## SnS (tin monosulfide) (Cmc2<sub>1</sub>)
HSE06 results
theoretical minimum direct band gap: 1.58 eV
theoretical E<sub>g</sub> (with SOC): 1.38 eV
theoretical minimum vertical band gap in the presence of SOC: 1.55 eV
observed: SnS (Pnma): band gap = 1.07 eV; SnS (orthorhombic, Pnma): smallest direct gap = 1.3 eV (bulk)